Computed values

Within DFT (r2SCAN), HfNi9Sn2 (P4/mmm, No. 123) is found to have a states at the Fermi level per eV per atom of its element (Hf 5d) of 0.073, a states at the Fermi level per eV per atom of its element (Ni 3d) of 0.38, a states at the Fermi level per eV per atom of its element (Sn 5s) of 0.026 and a states at the Fermi level per eV per atom of its element (Sn 5p) of 0.15.
Sr2InAl7 (P-4m2, No. 115) was studied in DFT (r2SCAN), where its states at the Fermi level per eV per atom of its element (Sr 4d) equals 0.15, its states at the Fermi level per eV per atom of its element (In 5s) equals 0.066, its states at the Fermi level per eV per atom of its element (In 5p) equals 0.11 and its states at the Fermi level per eV per atom of its element (Al 3p) equals 0.16.
Within DFT (r2SCAN), Sc3HfNi4 (I4/mmm, No. 139) is found to have a states at the Fermi level per eV per atom of its element (Sc 3d) of 0.53, a states at the Fermi level per eV per atom of its element (Hf 5d) of 0.75 and a states at the Fermi level per eV per atom of its element (Ni 3d) of 0.49.
BaPdZn2Ga (Imm2, No. 44) was studied in DFT (r2SCAN), where its states at the Fermi level per eV per atom of its element (Ba 5d) equals 0.51, its states at the Fermi level per eV per atom of its element (Pd 4d) equals 0.21, its states at the Fermi level per eV per atom of its element (Zn 3d) equals 0.008, its states at the Fermi level per eV per atom of its element (Ga 4s) equals 0.058 and its states at the Fermi level per eV per atom of its element (Ga 4p) equals 0.71.
Ca3MnN4 (Pnma, No. 62) was studied in DFT (r2SCAN), where its states at the Fermi level per eV per atom of its element (Ca 3d) equals 0.077, its states at the Fermi level per eV per atom of its element (Mn 3d) equals 0.91 and its states at the Fermi level per eV per atom of its element (N 2p) equals 0.23.
Within DFT (r2SCAN), CoPtZn2 (Fm-3m) is found to have a states at the Fermi level per eV per atom of its element (Co 3d) of 0.38, a states at the Fermi level per eV per atom of its element (Pt 5d) of 0.13 and a states at the Fermi level per eV per atom of its element (Zn 3d) of 0.011.
Within DFT (r2SCAN), Y3Ni4B4N3 (I4/mmm, No. 139) is found to have a states at the Fermi level per eV per atom of its element (Y 4d) of 0.43, a states at the Fermi level per eV per atom of its element (Ni 3d) of 0.58, a states at the Fermi level per eV per atom of its element (B 2p) of 0.22 and a states at the Fermi level per eV per atom of its element (N 2p) of 0.093.
Within DFT (r2SCAN), Ni3RhSe6 (R3, No. 146) is found to have a states at the Fermi level per eV per atom of its element (Ni 3d) of 0.38, a states at the Fermi level per eV per atom of its element (Rh 4d) of 0.28 and a states at the Fermi level per eV per atom of its element (Se 4p) of 0.28.